First-principles data

* In0.375Al0.625P0.5Sb0.5/In0.5625Al0.4375As0.875P0.125 on InP(001): HSE06+SOC CBO (second layer relative to the first layer) -0.416 eV, VBO (first layer relative to the second layer) 0.422 eV, theoretical Eg(first layer) 1.397 eV, theoretical Eg(second layer) 1.402 eV
* SrSiF6 (R-3), at the lattice parameters of CaSiF6: DFT-PBEsol static dielectric constant ε0 5.1
* AlHf4N4 (I4/m): DFT-r2SCAN lowest optical phonon frequency at Γ (imaginary shown as negative) 107.4 cm^-1
* TiCuGaAl (Pmmm): DFT-PBEsol isotropic Poisson ratio (VRH) 0.246, polycrystalline longitudinal sound velocity 6.210 km/s, isotropic aggregate VS 3.603 km/s, θD from elastic constants 492.6 K
* PtNi2Cu3 (P-6m2), (11-20) surface plane, 5.2 Å slab: DFT-r2SCAN average nearest-neighbor distance 2.406 Å, film thickness t from the outermost nuclear positions 4.158 Å, shortest nearest-neighbor distance 2.296 Å
* MgPd5Bi (P4/mmm): DFT-r2SCAN hyperbolic bandwidth 0.00 eV, mean imaginary part of the interband dielectric function from 800 to 2500 nm 36
* RhAs/4H-SiC (0001) interface: r2SCAN with HSE06 band edges (remark: this method failed its lab check) ΦBn 1.28 eV, ΦBp 1.86 eV
* Ba3Mg2In4 (C2/m): DFT-r2SCAN single-crystal elastic constant C11 40.7 GPa, single-crystal elastic constant C12 23.9 GPa, single-crystal elastic constant C13 18.8 GPa, single-crystal elastic constant C22 64.5 GPa, single-crystal elastic constant C23 14.6 GPa, single-crystal elastic constant C33 50.5 GPa